Simulation summary

Al$_{11}$O$_{15}$N (P1, #1) by r²SCAN -> cell volume V (27 atoms) 247.9 Å³
ZnPb$_{3}$S$_{2}$Se$_{2}$ (R3m, #160) by SevenNet-0 (machine-learned potential) -> cell volume V (hexagonal axes) 636.7 Å³, number of formula units Z 3